DFT results

Within HSE06 hybrid DFT, CoRhAs2S2 [P21] is found to have a mean distance from Rh to its 6 nearest neighbours of 2.397 Å and a mean distance from Co to its 6 nearest neighbours of 2.330 Å.